Computed values

crystal; space group; method; result
BaAl2ZrO6; No. 155; SevenNet-l3i5 (machine-learned potential); "cell volume (hexagonal axes) 334.3 Å³; number of formula units Z 3"
defect chalcopyrite CdGa2S4; I-4; vdW-DF-cx; unit cell volume (14 atoms) 310.5 Å³
KRbMg3GeP4; P2; r2SCAN meta-GGA; "cell volume 252.5 Å³; number of atoms in the cell 10; volume per atom 25.25 Å³"
GaAl3N2P2; No. 156; r²SCAN+rVV10; "cell volume V 121.9 Å³; number of formula units Z 1; volume per atom 15.24 Å³"
RbBiSiTe4; No. 11; r²SCAN+rVV10; "volume of the unit cell 507.5 Å³; number of formula units Z 2; volume per atom 36.25 Å³"
Ta4Ga3Al; No. 25; MS-B86bl; "unit-cell volume 130.0 Å³; number of formula units Z 1; volume per atom 16.25 Å³"
orthorhombic LaTaO4; -; MACE-MPA-0 (machine-learned potential); unit cell volume (24 atoms) 337.6 Å³
Rb2PdH2; I4/mmm; DFT-LDA; "unit-cell volume 212.0 Å³; number of formula units Z 2"